Calculated properties

* CdNb2Ti [P4mm, no. 99]: r2SCAN+rVV10 (remark: the magnetic order is undecided) total spin moment 0.00 μB per formula unit
* Ag4InSm [F-43m, no. 216]: r2SCAN meta-GGA (remark: 4f moments left out) total spin moment 0.00 μB per formula unit
* AlMo3N5 [C222_1, no. 20]: r2SCAN meta-GGA total spin moment 0.00 μB per formula unit
* Cr5Se6 [P-31c]: r2SCAN meta-GGA total spin moment 18.00 μB per formula unit
* O5TiW [I4, no. 79]: r2SCAN+U total spin moment 0.00 μB per formula unit
* B2 AlRu: HSE06+D3 total spin moment 0.17 μB per formula unit
* CsMg4Sb2Sn [P4/mmm, no. 123]: r2SCAN meta-GGA total spin moment 0.00 μB per formula unit
* F6IrPb [R-3, no. 148]: HSE06 hybrid DFT (remark: another spin order may be lower) total spin moment 1.00 μB per formula unit